Calculations on ordered KTe0.5Se0.5 (Pnma) with r2SCAN+rVV10 yield a principal component of the electric field gradient at the selenium site of -26.0 ×10²¹ V/m² and an EFG asymmetry parameter η at the Se site of 0.58.